Calculated properties

compound & space group & functional & result \\
\hline
Pb3Sn2Se2Te3 & Imm2 & PET-OMat-S (machine-learned potential) & volume of the unit cell (Z = 2) 648.4 Å³ \\
Fe3RuS8 & R-3 & r²SCAN+rVV10 & volume of the unit cell (hexagonal axes) 486.0 Å³; number of formula units Z 3 \\
Li3TaO4 & I-43m & PBEsol & volume of the unit cell 591.7 Å³; number of atoms in the cell 64 \\
CuAl2AsS2 & I-4m2 & r²SCAN+D3(BJ)+SOC & volume of the unit cell 234.0 Å³; number of formula units Z 2 \\